| Formula | Symmetry | Case | experiment | Functional | Calculated band gap [eV] |
|---|---|---|---|---|---|
| Ag2In2Te3S | C2 | - | - | DFT-HSE06 | 1.03 |
| AlNa5S4 | P21/m | - | - | DFT-HSE06 | 3.82 |
| PtCaF6 | R-3 | - | - | DFT-r2SCAN | 3.25 |
| Rh3NbTi2 | P4/mmm | - | - | HSEsol+SOC | 0.00 |
| Mn2CaI6 | P-31m | - | - | r²SCAN+U+rVV10 | 3.26 |
| In4GeS3 | I4/mmm | - | - | DFT-HSE06 | 0.00 |
| Zn2HgTl3F9 | P-3m1 | - | - | DFT-HSE06 | 4.40 |
| Rb5KSOTe | P4mm | - | - | GW (G0W0@HSE06) | 2.20 |
| C12H8N4NiO2 | P21/c | - | - | DFT-HSE06 | 3.04 |
| NpAcBaN4 | I4mm | - | - | DFT-HSE06 | 1.63 |
| ZnGe0.5Si0.5P2 | I-42d | randomly mixed alloy | - | DFT-HSE06 | 1.96 |
| GeSiCl | P-3m1 | - | - | DFT-HSE06 | 1.78 |
| As3PSe6 | Pm | - | - | HSE12s | 0.53 |
| LaH3 | Fm-3m | - | optical gap = 1.87 eV | GW (G0W0@HSE06) | 0.82 |
| C15H8O4 | P-1 | - | - | DFT-HSE06 | 2.34 |
| Ga4HgSb4Te | Cm | - | - | ωB97X | 4.41 |
| C14H14CuIN2O2 | Pc | - | - | r²SCAN+rVV10 | 0.92 |
| Li5HF4 | R-3m | - | - | DFT (LDA) | 4.96 |
| BeZnS2 | Pca21 | - | - | DFT-r2SCAN | 3.82 |
| CsBi3Se5 | Pnma | - | - | B3LYP | 1.85 |
| Nb2VN3 | R32 | +2.4% uniaxial strain along [1-100], other dimensions held | - | optB88-vdW | 0.00 |
| SeS2 | C2 | - | - | DFT-HSE06 | 2.19 |
| Sn2AgLiSe4 | Fmm2 | - | - | DFT-HSE06 | 0.00 |
| CuAg2LiCl4 | Pmn21 | - | - | DFT-r2SCAN | 1.35 |